Calculated properties

TiPt2Al5 (P2/m) was studied in LDA, where its enthalpy of formation equals -0.6 eV per atom.
Within PBEsol, LaAlSn2 (No. 164) (cell parameters taken from LaAlGe2) is found to have a mean nearest-neighbour (NN) spacing of 2.701 Å and a Sn-site bond distance averaged over the first neighbor shell of 2.609 Å.
CuIn2S4 (I-4) was studied in r2SCAN, where its local magnetic moment on Cu equals 0.30 μB and its local magnetic moment on S equals 0.08 μB.
Within r2SCAN, EuPd (No. 63) is found to have a maximum spin moment within an atomic sphere of 6.79 μB.
Within r2SCAN, Mg2Pd3Au3 (No. 47) is found to have a bare Drude plasma energy of 5.35 eV, a minimum Drude plasma frequency over polarization directions of 4.82 eV, a −ε′/ε″ (633 nm) of 0.49, a percentage of solar radiation absorbed by an opaque slab of 36 %, a luminous transmittance T_lum for a 10 nm thin film of 24 % and a spectral extent of optical hyperbolicity of 0.00 eV.
Within r2SCAN, LaCuSnS3 (No. 11) is found to have a Vzz at the La nucleus of -8.22 ×10²¹ V/m², a quadrupole asymmetry parameter for lanthanum of 0.26, a La quadrupolar coupling magnitude of 41.0 MHz, a highest-frequency La NQR line of 8.72 MHz, a Vzz at the Cu nucleus of 3.58 ×10²¹ V/m² and a quadrupole asymmetry parameter for copper of 0.25.
Within r2SCAN, Y6C3Cl5 (No. 12) is found to have a small-sphere absorption in water over the 400–700 nm range of 11 μm²/μm³ and a small-sphere absorption in water over the 700–1350 nm range of 6.5 μm²/μm³.
SrNbO2 (No. 139) was studied in r2SCAN, where its mean atomic volume equals 16 Å3/atom.
Within HSE12s, Ca3Zn2Si4 (No. 12) is found to have a calculated VBM–CBM gap of 0.0 eV.
BaIrIn4 (No. 51) was studied in HSE06 + SOC, where its S (undoped, τ ∝ 1/DOS, 300 K) equals -18 μV K⁻¹, its S (undoped, τ ∝ 1/DOS, 600 K) equals -23 μV K⁻¹ and its S (undoped, τ ∝ 1/DOS, 900 K) equals -25 μV K⁻¹.
CdIn3AsTe4 (P1) was studied in r2SCAN, where its density equals 5.58 g/cc, its energy relative to competing phases equals 8 meV atom⁻¹ and its E_coh per atom equals 2.72 eV per atom.
Electrons in CaBi2F12 (P-1) was studied in r2SCAN + SOC, where its Seebeck coefficient α for a doping density of 1e+18/cm³ at 900 K equals -654 μV K⁻¹, its Seebeck coefficient α for a doping density of 1e+19/cm³ at 900 K equals -456 μV K⁻¹, its Seebeck coefficient α for a doping density of 1e+20/cm³ at 900 K equals -261 μV K⁻¹ and its Seebeck coefficient α for a doping density of 1e+21/cm³ at 900 K equals -86 μV K⁻¹.
C9H16N2O3 (No. 2) was studied in r2SCAN+rVV10, where its rigidity modulus equals 7.1 GPa, its Young's modulus equals 18.3 GPa, its Poisson's ratio equals 0.29, its density equals 1.37 g/cc, its bulk modulus equals 14.2 GPa and its universal anisotropy index A^U equals 1.9.
Zn2SnGeAs4 (Aem2) was studied in HSE06 (remark: doubtful: it includes the strain energy of another functional's geometry), where its total-energy difference E − E(ordered I-4) equals 30.48 meV atom⁻¹.
Pd6Cu5Ag (Cmmm) was studied in r2SCAN, where its Pd–Cu nearest-neighbor distance equals 2.58 Å and its Pd–Ag nearest-neighbor distance equals 2.71 Å.
Ta6W5Ir (Immm) was studied in r2SCAN+rVV10, where its density equals 18.41 g/cc, its energy relative to competing phases equals 17 meV atom⁻¹, its E_coh per atom equals 8.54 eV per atom and its D(EF) equals 0.42 per eV per atom.